crystal & symmetry & measured & theory & result \\
\hline
K3TaF8 & P63mc & - & r²SCAN & energy above hull 0.0 meV/atom; cohesive energy 4.85 eV/atom; density 4.09 g/cm³; formation energy with spin-orbit coupling -3.391 eV/atom \\
monoclinic Ag2F8Sn & #12 & - & r²SCAN & energy above hull 33 meV/atom; cohesive energy 3.36 eV/atom; density 5.24 g/cm³; formation energy with spin-orbit coupling -1.906 eV/atom \\
monoclinic Ca12Co7FeO24 & #3 & - & r²SCAN+U & energy above hull 21 meV/atom; density 4.50 g/cm³ \\
hexagonal LiO4RbSe & #173 & - & r²SCAN & energy above hull 0.0 meV/atom; cohesive energy 3.88 eV/atom; density 3.38 g/cm³ \\
orthorhombic In3PS3 & #31 & In3PS3 (cubic): density = 4.99 g/cm³ & r²SCAN+rVV10 & energy above hull 59 meV/atom; cohesive energy 3.55 eV/atom; density 4.27 g/cm³ \\
monoclinic Ce2Na3S6Ti & #12 & - & r²SCAN & energy above hull 50 meV/atom; cohesive energy 4.68 eV/atom; density 3.56 g/cm³ \\
rhombohedral Br8CeCsZn2 & #148 & - & r²SCAN+U & energy above hull 37 meV/atom; density 4.17 g/cm³ \\
monoclinic CaO3PdSr & #12 & - & r²SCAN & energy above hull 33 meV/atom; cohesive energy 5.05 eV/atom; density 5.54 g/cm³ \\
Ca4Fe3CrO10 & P21/c & - & r²SCAN+U & energy above hull 9 meV/atom; density 4.05 g/cm³ \\
orthorhombic HfNiS3Sn & #63 & - & r²SCAN+rVV10 & energy above hull 101 meV/atom; cohesive energy 5.08 eV/atom; density 6.43 g/cm³; formation energy with spin-orbit coupling -1.029 eV/atom \\
monoclinic F8Na2Rh & #12 & - & r²SCAN & energy above hull 23 meV/atom; cohesive energy 3.30 eV/atom; density 3.31 g/cm³ \\
Li3Tl2Br5 & C2/m & - & r²SCAN+rVV10 & energy above hull 18 meV/atom; cohesive energy 3.10 eV/atom; density 5.12 g/cm³; formation energy with spin-orbit coupling -1.368 eV/atom \\